Computed values

Cu2WTe4 [I-42m], electrons; HSE06 + spin-orbit coupling; S at carrier concentration 1e+18 cm⁻³ and T = 300 K: -512 μV K⁻¹; S at carrier concentration 1e+19 cm⁻³ and T = 300 K: -317 μV K⁻¹; S at carrier concentration 1e+20 cm⁻³ and T = 300 K: -154 μV K⁻¹; S at carrier concentration 1e+21 cm⁻³ and T = 300 K: -114 μV K⁻¹
Na2OsO4 (sodium osmium oxide) [P-62m], electrons in the conduction band; r2SCAN + spin-orbit coupling (remark: The undoped crystal's own electrons and holes change the coefficient by 10 μV/K or more up to 10¹⁸ per cm³ at 300 K, up to 10²⁰ at 600 K and up to 10²¹ at 900 K, and the second set's often at heavier doping and lower temperature too. Those values, of which some even have their sign reversed, hang on the gap, and on giving electrons and holes the same relaxation time. r2SCAN usually makes a gap too narrow. HSE06 gives these bands a gap of 1.79 eV; The electrons are so heavy that they may hop rather than move in bands, which the calculation assumes); S at carrier concentration 1e+18 cm⁻³ and T = 300 K: -762 μV K⁻¹; S at carrier concentration 1e+19 cm⁻³ and T = 300 K: -585 μV K⁻¹; S at carrier concentration 1e+20 cm⁻³ and T = 300 K: -386 μV K⁻¹; S at carrier concentration 1e+21 cm⁻³ and T = 300 K: -191 μV K⁻¹
As4Se3 [R-3m], positive charge carriers (holes); r2SCAN + spin-orbit coupling (remark: The undoped crystal's own electrons and holes change the coefficient by 10 μV/K or more up to 10¹⁹ per cm³ at 300 K, up to 10²⁰ at 600 K and up to 10²⁰ at 900 K, and the second set's often at heavier doping and lower temperature too. Those values, of which some even have their sign reversed, hang on the gap, and on giving electrons and holes the same relaxation time. r2SCAN usually makes a gap too narrow. HSE06 gives these bands a gap of 0.14 eV); S at carrier concentration 1e+18 cm⁻³ and T = 300 K: 46 μV K⁻¹; S at carrier concentration 1e+19 cm⁻³ and T = 300 K: 155 μV K⁻¹; S at carrier concentration 1e+20 cm⁻³ and T = 300 K: 68 μV K⁻¹
Sr4AsNTe [Cmcm], positive charge carriers (holes); HSE06 + spin-orbit coupling; S at carrier concentration 1e+18 cm⁻³ and T = 300 K: 454 μV K⁻¹; S at carrier concentration 1e+19 cm⁻³ and T = 300 K: 269 μV K⁻¹; S at carrier concentration 1e+20 cm⁻³ and T = 300 K: 122 μV K⁻¹; S at carrier concentration 1e+21 cm⁻³ and T = 300 K: 36 μV K⁻¹
C4H6O6Zn [P21/c], electrons in the conduction band; r2SCAN + spin-orbit coupling; S at carrier concentration 1e+18 cm⁻³ and T = 300 K: -705 μV K⁻¹; S at carrier concentration 1e+19 cm⁻³ and T = 300 K: -507 μV K⁻¹; S at carrier concentration 1e+20 cm⁻³ and T = 300 K: -308 μV K⁻¹; S at carrier concentration 1e+21 cm⁻³ and T = 300 K: -104 μV K⁻¹
ZnCdTeSe [I212121], positive charge carriers (holes); r2SCAN + spin-orbit coupling (remark: The undoped crystal's own electrons and holes change the coefficient by 10 μV/K or more up to 10¹⁸ per cm³ at 900 K, and the second set's often at heavier doping and lower temperature too. Those values hang on the gap, and on giving electrons and holes the same relaxation time. r2SCAN usually makes a gap too narrow. HSE06 gives these bands a gap of 1.41 eV); S at carrier concentration 1e+18 cm⁻³ and T = 300 K: 429 μV K⁻¹; S at carrier concentration 1e+19 cm⁻³ and T = 300 K: 249 μV K⁻¹; S at carrier concentration 1e+20 cm⁻³ and T = 300 K: 116 μV K⁻¹; S at carrier concentration 1e+21 cm⁻³ and T = 300 K: 38 μV K⁻¹
CaYCuSe2S [Cmcm], electrons; r2SCAN + spin-orbit coupling; S at carrier concentration 1e+18 cm⁻³ and T = 300 K: -456 μV K⁻¹; S at carrier concentration 1e+19 cm⁻³ and T = 300 K: -262 μV K⁻¹; S at carrier concentration 1e+20 cm⁻³ and T = 300 K: -98 μV K⁻¹; S at carrier concentration 1e+21 cm⁻³ and T = 300 K: -24 μV K⁻¹
SrGa4O7 (strontium gallium oxide) [C2/c], positive charge carriers (holes); HSE06 + spin-orbit coupling; S at carrier concentration 1e+18 cm⁻³ and T = 300 K: 691 μV K⁻¹; S at carrier concentration 1e+19 cm⁻³ and T = 300 K: 492 μV K⁻¹; S at carrier concentration 1e+20 cm⁻³ and T = 300 K: 293 μV K⁻¹; S at carrier concentration 1e+21 cm⁻³ and T = 300 K: 83 μV K⁻¹